Formula, Symmetry, Functional, Magnetization M [μB per atom]
LiMgNiScO4, P4/mmm, r2SCAN+U, 0.00
TiCoP, Pnma, r2SCAN, 0.00
Fe₂CoPtNi₂, "P4mm, No. 99", PBEsol, 1.43
Sc₃In₅, "Cmmm, No. 65", r2SCAN, 0.00